[r2SCAN + SOC] CrNi₂Pd intermetallic (space group P4/mmm, No. 123): orbital moments (spins along c, Ni) = 0.028 μB, orbital moments (spins along c, Pd) = 0.006 μB, orbital moments (spins along a, Ni) = 0.027 μB
[r2SCAN+rVV10] Ba₂NiSbN (space group P4/mmm, No. 123): width of hyperbolic range = 1.85 eV, mean interband ε2 from 800 to 2500 nm = 3.2